First-principles data

Crystal & Symmetry & Case & Theory & Result \\
\hline
monoclinic C$_3$Ce$_2$V$_2$ & C2/m, #12 & - & r2SCAN & formation energy per atom -0.45 eV per atom \\
trigonal F$_2$Mg & P3$_1$21, #152 & O$_\text{F}$ defect, x_O = 16.7% & RPBE & total magnetization of the cell 1 μB; maximum local spin moment 0.524 μB \\
Li2MgSiO4 & I-42m & - & PBEsol & D$_{calc}$ 2.68 g/cm3 \\
tetragonal CsCuF$_5$ & P4/mmm, #123 & - & r2SCAN & site magnetic moment (max.) 0.37 μB; volume magnetization μ$_{0M}$ 0.00 T; energy by which FM order is favored over the best competing order -27 meV per magnetic atom \\
tetragonal Fe$_2$Mn$_2$N & P4/mmm, #123 & - & PBE & magnetization M 0.76 μB per atom \\
tetragonal C$_2$TaZr & P4/mmm, #123 & - & PET-MAD-S 1.6 (machine-learned potential) & atomic volume 12.0 Å³ per atom \\
L12 Rh$_3$V(111) surface & - & - & r²SCAN+rVV10 & surface energy 2.85 J/m2 \\
RuNbN & P4/nmm & - & PBE & density of electronic states g(E) within roughly 0.2 eV on either side of the Fermi level 0.773 states/eV per atom \\
tetragonal Cl$_7$Cs$_3$Ge$_2$ & I4/mmm, #139 & - & r²SCAN+rVV10 & magnetization M 0.00 μB per atom \\
trigonal Ge$_2$S$_5$Sc$_2$ & P-3m1, #164 & - & HSE06 & computed energy gap 1.37 eV \\
trigonal Al$_2$C$_2$Ca & P-3m1, #164 & - & r²SCAN, averaged at 300 K & average hole effective mass 0.79 m_0 \\
orthorhombic CaCuSr & Pnma, #62 & - & PBE & D$_{calc}$ 3.18 g/cm3; energy above the convex hull of competing phases 65 meV/atom; energy of cohesion 2.39 eV per atom; D(E$_F$) 0.68 per eV per atom \\
NbTaMo2 & Fm-3m & - & PBEsol & lowest Γ-point phonon frequency excluding acoustic modes (imaginary reported as negative) 188.5 cm-1; electron-phonon coupling constant λ 0.264; conduction-electron mean free path at 300 K 16.40 nm \\
AsAlNP & Pmm2 & on the lattice of GaAlNP & PBE & density of electronic states g(E) within roughly 0.2 eV on either side of the Fermi level 0.259 states/eV per atom; mean magnitude of the group velocity on the Fermi surface 6.259 10⁵ m/s \\
orthorhombic GaZnZr & Cmmm, #65 & - & phonons alone in PBEsol, at 300 K & electron mean free path at 300 K 7.3 nm \\
cubic HfO$_6$PbSrZr & F-43m, #216 & - & PBEsol & electron effective mass m* 0.37 m_0 \\